DFT results

DFT-PBEsol gives cubic MgAuIn (F-43m) a net moment per formula unit of 0.00 μB.
DFT-r2SCAN gives hexagonal La3MnFeSe7 (P6_3) a net moment per formula unit of 0.00 μB.
DFT-PBE gives hexagonal AlMoCo6 (P-6m2) (remark: another spin order may be lower) a net moment per formula unit of 4.89 μB.
DFT-r2SCAN predicts that tetragonal ZrCuAu (I4mm) has a net moment per formula unit of 0.00 μB.